Computed values

Formula; Space group; Theory; Result
Sb2TeS2; #160; r²SCAN+rVV10; cell volume V (hexagonal axes, 15 atoms) 403.1 Å³
Nb2CN; R-3m; r2SCAN; "cell volume V (hexagonal axes) 133.0 Å³; number of atoms in the cell 12"
PaAu2Pb; #225; PBE; cell volume V (Z = 4) 368.2 Å³
C10H13N2O7Re; #2; r²SCAN+rVV10; "cell volume V (66 atoms) 623.0 Å³; volume per atom 9.440 Å³"
KHBrI; #1; LDA; "cell volume V (4 atoms) 134.3 Å³; volume per atom 33.56 Å³"
Ca6BiO8; Fm-3m; r2SCAN; cell volume V (60 atoms) 893.4 Å³
Sc2SbSe; #187; r2SCAN; "cell volume V 93.63 Å³; number of atoms in the cell 4"
CdCl2-type CoCl2; -; vdW-DF-cx; "cell volume V (hexagonal axes) 178.2 Å³; number of formula units Z 3"